formula & symmetry & method & result \\
\hline
trigonal STGS (Sr3Ga3TaSi2O14) & P321, trigonal & DFT-r2SCAN & constant-volume heat capacity (Cv, 50 K) 78 J/(mol K); constant-volume heat capacity (Cv, 100 K) 191 J/(mol K); constant-volume heat capacity (Cv, 200 K) 334 J/(mol K); constant-volume heat capacity (Cv, 298 K) 416 J/(mol K); constant-volume heat capacity (Cv, 600 K) 520 J/(mol K); constant-volume heat capacity (Cv, 1000 K) 552 J/(mol K) \\
hexagonal LaZrNi8B2 & P6/mmm, hexagonal & DFT-r2SCAN & E_above_hull 11 meV/atom; crystal binding energy relative to isolated atoms 5.35 eV/atom; electronic DOS g(E_F) 0.46 per eV per atom; γ_bare 13.0 mJ/(mol K²); D_calc 8.20 g cm⁻³ \\